First-principles data

formula  symmetry  system  method  result
AuAg5  C2/m  at 16 GPa  HSEsol  average DOS within approximately ±0.2 eV of the Fermi level 0.208 states/eV per atom
Ga2LaNiRh (100)  P4/nmm  slab thickness = 8.5 Å  PBEsol  average DOS within approximately ±0.2 eV of the Fermi level 0.733 states/eV per atom
RuSi2  P4/mmm  -  LDA  average DOS within approximately ±0.2 eV of the Fermi level 0.267 states/eV per atom; ⟨v_F⟩ 4.234 10⁵ m/s; G_Hill 104.8 GPa; Hill-averaged Young's modulus 266.9 GPa; C11 360.0 GPa; C12 82.36 GPa
Rh5Ni2  I4/mmm  at 6 GPa  r2SCAN  average DOS within approximately ±0.2 eV of the Fermi level 1.276 states/eV per atom; spin polarization near the Fermi level -17.39 %; largest local magnetic moment (spin contribution) 0.774 μ_B
IrMgNiZr  F-43m  -  AM05  average DOS within approximately ±0.2 eV of the Fermi level 0.607 states/eV per atom; ⟨v_F⟩ 4.840 10⁵ m/s
Ca2GaPt2  Immm  constrained to the Ca2Pt2Sn lattice  BEEF-vdW  average DOS within approximately ±0.2 eV of the Fermi level 0.468 states/eV per atom
Mo5V3  Cmmm  -  PBEsol  average DOS within approximately ±0.2 eV of the Fermi level 0.530 states/eV per atom
CrGeS2  R-3m  constrained to the CrSnS2 lattice  HSE12s  average DOS within approximately ±0.2 eV of the Fermi level 0.226 states/eV per atom; spin polarization near the Fermi level 34.63 %; largest local magnetic moment (spin contribution) 3.024 μ_B
Co5Al4Si  P4/mmm  -  HISS  average DOS within approximately ±0.2 eV of the Fermi level 0.212 states/eV per atom; largest local magnetic moment (spin contribution) 1.045 μ_B
Pt2ScSn  I4/mmm  -  HSE06  average DOS within approximately ±0.2 eV of the Fermi level 0.384 states/eV per atom; ⟨v_F⟩ 7.616 10⁵ m/s
InSrZn2  R3m  -  PBEsol  average DOS within approximately ±0.2 eV of the Fermi level 0.440 states/eV per atom; ⟨v_F⟩ 6.383 10⁵ m/s; G_Hill 26.19 GPa; Hill-averaged Young's modulus 65.73 GPa; C11 93.14 GPa; C12 28.33 GPa
HfBi  P63/mmc  -  rVV10  average DOS within approximately ±0.2 eV of the Fermi level 0.603 states/eV per atom
TiAgAl2  P4mm  -  r2SCAN+SOC  average DOS within approximately ±0.2 eV of the Fermi level 0.502 states/eV per atom; ⟨v_F⟩ 4.128 10⁵ m/s
AgTa3  Pm-3n  -  LDA  average DOS within approximately ±0.2 eV of the Fermi level 1.379 states/eV per atom
AgNb8  I4/mmm  +1% (001) biaxial strain  optB86b-vdW  average DOS within approximately ±0.2 eV of the Fermi level 1.006 states/eV per atom
Co3InSn2  P4mm  -  LDA  average DOS within approximately ±0.2 eV of the Fermi level 0.966 states/eV per atom; spin polarization near the Fermi level -44.50 %; largest local magnetic moment (spin contribution) 1.504 μ_B